DFT results

CdZnSe2 (P3m1) by rev-vdW-DF2 => conventional cell volume 106.2 Å³, number of formula units Z 1, volume per atom 26.56 Å³
WGe2 (I4/mmm) by PBEsol => cell volume 89.58 Å³, number of formula units Z 2
Cu2InGaO4 (P2/m) by PBEsol => unit-cell volume 98.24 Å³, number of formula units Z 1, volume per atom 12.28 Å³
Tl2In2SiS6 (I4/mcm) by r2SCAN+rVV10 => unit cell volume 1138 Å³, number of atoms in the cell 44